Computed values

At the GGA-PBEsol level, Y3N2 (R-3m, No. 166) shows a cell volume V (hexagonal axes, Z = 3) of 270.2 Å³. At the MACE-MPA-0 (machine-learned potential) level, NaGe5 (P-42_1m, No. 113) shows a cell volume of 262.1 Å³ and a number of atoms in the cell of 12. According to PET-OMat-S (machine-learned potential), In5Sb3Bi2 (R3m, No. 160) has a unit cell volume (hexagonal axes, Z = 3) of 1141 Å³ and a volume per atom of 38.04 Å³. At the MS0 level, Ca2AuAs (Fm-3m, No. 225) shows a unit cell volume of 381.2 Å³ and a number of formula units Z of 4. According to r²SCAN, RuPd3Ge4 (Pm) has a conventional cell volume (Z = 1) of 125.6 Å³. At the rVV10 level, BiMn2O5 (Pbam, No. 55) shows a unit cell volume of 380.2 Å³ and a number of atoms in the cell of 32. At the GGA-PBEsol level, Ti2Mo2CN3 (Imm2, No. 44) shows a cell volume of 155.2 Å³, a number of formula units Z of 2 and a volume per atom of 9.700 Å³. At the r²SCAN level, Na3Dy3HfS8 (R-3m) shows a unit cell volume (hexagonal axes, Z = 3) of 1059 Å³. According to r²SCAN+rVV10, Bi2MgO4 (P2_1/c, No. 14) has a volume of the conventional unit cell (Z = 4) of 429.8 Å³. At the rVV10 level, Sn2Pb2S2TeSe (Pm) shows a conventional cell volume of 239.8 Å³ and a number of atoms in the cell of 8. At the r²SCAN level, Cr2S3 (R-3c, No. 167) shows a cell volume V (hexagonal axes) of 513.3 Å³, a number of formula units Z of 6 and a volume per atom of 17.11 Å³. According to GGA-PBEsol, ordered Hf1.5Zr0.5C (Pm, No. 6) has a volume of the unit cell (6 atoms) of 97.08 Å³ and a volume per atom of 16.18 Å³. At the r²SCAN level, BeAl2Ge2O8 (I4_1/acd, No. 142) shows a unit-cell volume (104 atoms) of 965.1 Å³ and a volume per atom of 9.280 Å³. At the GGA-PBEsol level, Pt8Si (I4/mmm) shows a conventional cell volume (18 atoms) of 265.1 Å³. According to PET-MAD-S 1.6 (machine-learned potential), KCa2InI6 (R3, No. 146) has a cell volume V (hexagonal axes) of 1310 Å³ and a number of formula units Z of 3. According to r²SCAN+rVV10, C17H17ClO4 (P-1) has a volume of the conventional unit cell of 719.2 Å³ and a number of atoms in the cell of 78. At the HSE level, Mg3ScO3N (P4/nmm, No. 129) shows a volume of the unit cell of 159.0 Å³, a number of formula units Z of 2 and a volume per atom of 9.940 Å³. At the GGA-PBEsol level, BaZrTe3 (Pnma, No. 62) shows a volume of the unit cell (Z = 4) of 640.2 Å³. At the r²SCAN level, Rb2Mg7Mo12O32 (P-3m1, No. 164) shows a unit cell volume of 641.3 Å³, a number of formula units Z of 1 and a volume per atom of 12.10 Å³. At the r²SCAN level, WCoCuAl (P4mm, No. 99) shows a volume of the conventional unit cell of 50.56 Å³ and a number of atoms in the cell of 4. At the PET-OMat-S (machine-learned potential) level, WCr5 (P-1, No. 2) shows a volume of the unit cell (6 atoms) of 74.53 Å³. According to MEAM (force field), Fe7Ni2 (P-31m) has a cell volume V (9 atoms) of 105.0 Å³ and a volume per atom of 11.67 Å³. According to rev-vdW-DF2, NbPtS2Se2 (P3m1) has a unit cell volume (6 atoms) of 122.7 Å³. According to r²SCAN, Sc2Rh6B (Fm-3m) has a unit cell volume of 505.2 Å³ and a number of atoms in the cell of 36. According to rVV10, IrCo3Ni (Imm2, No. 44) has a cell volume V of 119.0 Å³, a number of atoms in the cell of 10 and a volume per atom of 11.90 Å³. At the r²SCAN level, cubic Laves phase ZrV2 shows a unit-cell volume of 408.5 Å³ and a number of atoms in the cell of 24. At the rev-vdW-DF2 level, ScGe2GaSe5 (P3m1, No. 156) shows a volume of the unit cell (9 atoms) of 208.1 Å³. According to vdW-DF3-opt2, 2H-TaS2 has a cell volume V (Z = 2) of 113.6 Å³ and a volume per atom of 18.93 Å³. According to r²SCAN+U+rVV10, ScVCl4 (P2/c) has a volume of the conventional unit cell (12 atoms) of 269.3 Å³. According to MACE-MPA-0+D3(BJ) (machine-learned potential), M'-type YTaO4 has a conventional cell volume (12 atoms) of 149.3 Å³. According to BEEF-vdW, Ti3NiCu8 (P-3m1, No. 164) has a volume of the unit cell of 159.9 Å³, a number of atoms in the cell of 12 and a volume per atom of 13.32 Å³. At the rev-vdW-DF2 level, CsScI3 (P6_3/mmc, No. 194) shows a conventional cell volume (Z = 2) of 391.4 Å³.